Simulation summary

At the DFT-PBEsol level, triclinic HfRh₂Ta (P1̄, #2) shows an isotropic aggregate VS of 1.829 km/s and a ΘD (elastic) of 241.8 K.
According to DFT-PBEsol, rhombohedral Ge₂MgO₆Zn (R3, #146) has an isotropic aggregate VS of 3.820 km/s and a ΘD (elastic) of 592.5 K.
At the MACE-MPA-0 (machine-learned potential) level, trigonal Hf₂Pt₉Ti (P3̄m1, #164) shows an isotropic aggregate VS of 2.385 km/s and a ΘD (elastic) of 315.4 K.
According to DFT-HSE06, monoclinic Al₂As₂InN (Cm, #8) has an isotropic aggregate VS of 3.188 km/s and a ΘD (elastic) of 394.0 K.
At the PET-OMAD-S (machine-learned potential) level, monoclinic Hg₃Pb₃SSeTe₄ (Cm, #8) shows an isotropic aggregate VS of 0.962 km/s and a ΘD (elastic) of 101.0 K.
According to PET-OMat-S (machine-learned potential), monoclinic AgGeInS₂Te₂ (C2, #5) has an isotropic aggregate VS of 1.652 km/s and a ΘD (elastic) of 175.8 K.
At the DFT-PBEsol level, monoclinic O₈PbSi₂Sn (P2/m, #10) shows an isotropic aggregate VS of 3.929 km/s and a ΘD (elastic) of 599.2 K.
At the MACE-MPA-0 (machine-learned potential) level, orthorhombic GeNb₂SiW (Pmc2₁, #26) shows an isotropic aggregate VS of 3.132 km/s and a ΘD (elastic) of 417.2 K.
According to DFT-r2SCAN, rhombohedral AlHf₃Mn₄ (R3̄m, #166) has an isotropic aggregate VS of 2.345 km/s and a ΘD (elastic) of 310.3 K.
At the DFT-r2SCAN level, monoclinic Cs₂KRbSe₆ (Cm, #8) shows an isotropic aggregate VS of 1.404 km/s and a ΘD (elastic) of 141.1 K.
At the DFT-PBEsol level, monoclinic Ba₂O₅Y₂ (C2/m, #12) shows an isotropic aggregate VS of 2.749 km/s and a ΘD (elastic) of 356.9 K.
At the MACE-MPA-0 (machine-learned potential) level, Cu2HgSnTe2Se2 (Fmm2) shows an isotropic aggregate VS of 1.548 km/s and a ΘD (elastic) of 169.6 K.
At the DFT-PBEsol level, monoclinic CoIrSb₂Te₂ (P2₁, #4) shows an isotropic aggregate VS of 2.842 km/s and a ΘD (elastic) of 341.0 K.